## NiPt2W [I-4m2, no. 119]
DFT (PBEsol) results
cell volume V (8 atoms): 111.6 Å³

## Y5CS5 [C2/m, no. 12]
PET-OMat-S (machine-learned potential) results
unit cell volume: 486.5 Å³
number of formula units Z: 2

## zinc-blende GaAs [F-43m]
DFT (PBEsol) results
unit cell volume: 181.4 Å³
number of atoms in the cell: 8

## TiTa2CN2 [Pm, no. 6]
MACE-MPA-0 (machine-learned potential) results
unit cell volume: 68.20 Å³
number of formula units Z: 1

## PdAuCa2 [P4/mmm, no. 123]
rev-vdW-DF2 results
unit-cell volume (Z = 1): 90.17 Å³

## NbHf8Te7Se32 [C2/m, no. 12]
vdW-DF-cx results
unit cell volume (96 atoms): 2460 Å³
volume per atom: 25.62 Å³

## TaScSr2O6 [P4/mmm, no. 123]
DFT (PBE) results
unit cell volume: 135.5 Å³
number of atoms in the cell: 10

## Sc4Ag3Zn [P4/mmm]
r2SCAN meta-GGA results
cell volume (Z = 1): 156.4 Å³

## Co2Na2Si2O7 [Ama2, no. 40]
PBE+U results
volume of the conventional unit cell: 672.9 Å³
number of atoms in the cell: 52

## W3MoS8 [Imm2, no. 44]
r²SCAN+rVV10 results
cell volume V: 433.5 Å³
number of formula units Z: 2

## CoBiC3O3 [I41/amd, no. 141]
r²SCAN+rVV10 results
unit cell volume (Z = 16): 2118 Å³
volume per atom: 16.55 Å³

## chalcopyrite silver indium selenide [I-42d, no. 122]
PET-OMat-S (machine-learned potential) results
volume of the unit cell: 463.7 Å³
number of atoms in the cell: 16

## VWC2 [P-6m2, no. 187]
DFT (PBE) results
unit cell volume: 39.95 Å³
number of formula units Z: 1

## KCl2F [P4/mmm, no. 123]
HSE06 hybrid DFT results
volume of the conventional unit cell (4 atoms): 101.6 Å³
volume per atom: 25.40 Å³

## PbCa2Br6 [C2/m, no. 12]
r²SCAN+D3(BJ) results
unit-cell volume (18 atoms): 603.3 Å³
volume per atom: 33.51 Å³

## B2NP [P-4m2, no. 115]
DFT (PBE) results
unit cell volume (4 atoms): 35.06 Å³